DFT results

Re₂Co₃Al [#65] by r²SCAN → unit-cell volume (12 atoms) 147.8 Å³
NaLiMn₂S₄ [#25] by PBE (remark: not the ground state) → unit-cell volume 140.9 Å³, number of formula units Z 1
BePb₂S₃ [#71] by MACE-MPA-0 (machine-learned potential) → unit-cell volume (12 atoms) 261.7 Å³, volume per atom 21.81 Å³
Au₂In₃Ag [#115] by LDA → unit-cell volume 130.1 Å³, number of formula units Z 1
IrCo₃GeSi₃ [#146] by PBE → unit-cell volume (hexagonal axes) 287.7 Å³, number of formula units Z 3
Cu₄Si [#87] by HSE06 → unit-cell volume (10 atoms) 119.8 Å³
MgMnRu2 [R-3m] by CHGNet 0.3.0 (machine-learned potential) → unit-cell volume (hexagonal axes) 166.7 Å³, number of atoms in the cell 12, volume per atom 13.89 Å³
Ta₆WPd [#139] by r²SCAN → unit-cell volume 276.8 Å³, number of formula units Z 2
Fe₃AlO₆ [#146] by r²SCAN → unit-cell volume (hexagonal axes) 289.2 Å³, number of atoms in the cell 30
LaPd₂Sb₂ [#139] by r²SCAN → unit-cell volume (Z = 2) 231.0 Å³
Ce3Co2Ge2 [Immm] by r²SCAN → unit-cell volume (14 atoms) 293.9 Å³
NaCu₅S₃ [#182] by r²SCAN → unit-cell volume (18 atoms) 289.8 Å³
PdSeS [Pca21] by PBE → unit-cell volume (Z = 4) 278.9 Å³
RbCs5P2 [P3m1] by PBEsol → unit-cell volume 342.4 Å³, number of formula units Z 1
ordered Ga₀.₅Al₀.₅P₀.₅As₀.₅ [#156] by PBEsol+D3(BJ) → unit-cell volume (4 atoms) 84.70 Å³
Ga₂SbCl [#187] by LDA → unit-cell volume 208.5 Å³, number of formula units Z 2, volume per atom 26.07 Å³
Tb₂LuPt [#62] by r²SCAN → unit-cell volume (16 atoms) 433.8 Å³
GeSi6C [P3m1] by PET-OMat-S (machine-learned potential) → unit-cell volume (8 atoms) 145.7 Å³
Sr4InGa5Si2 [Imm2] by PBEsol → unit-cell volume 599.6 Å³, number of formula units Z 2
InSb [P42/mnm] by PBEsol → unit-cell volume 293.4 Å³, number of formula units Z 4, volume per atom 36.67 Å³
Au₃Sn [#139] by PBEsol → unit-cell volume (8 atoms) 149.2 Å³
Y₂Sc₂GaN₅ [#12] by PET-OMAD-S (machine-learned potential) → unit-cell volume (Z = 2) 243.6 Å³
C₃H₅N₃O₂ [#33] by r2SCAN+rVV10 → unit-cell volume 461.8 Å³, number of formula units Z 4, volume per atom 8.880 Å³
RuNi₂Cu₂ [#139] by PBEsol → unit-cell volume 114.3 Å³, number of atoms in the cell 10
ordered LiGa₀.₂₅Al₀.₇₅O₂ [#5] by r²SCAN → unit-cell volume 338.6 Å³, number of atoms in the cell 32, volume per atom 10.58 Å³
InRhF6 [C2/m] by rVV10 → unit-cell volume 216.8 Å³, number of atoms in the cell 16
TaAl₃ [#123] by PBE → unit-cell volume 67.16 Å³, number of atoms in the cell 4, volume per atom 16.79 Å³
BaCu2O2 [I41/amd] by r2SCANh → unit-cell volume (Z = 4) 328.6 Å³
VCo₂Ge [#225] by LDA (remark: doubtful) → unit-cell volume 179.3 Å³, number of atoms in the cell 16
HgZrN2 [R-3m] by PBE → unit-cell volume (hexagonal axes, Z = 3) 165.5 Å³
MnNiSi2 [P21/m] by r²SCAN → unit-cell volume 99.68 Å³, number of atoms in the cell 8, volume per atom 12.46 Å³
ordered PbSnS₁.₅Te₀.₅ [#47] by r2SCAN+rVV10 → unit-cell volume (8 atoms) 217.1 Å³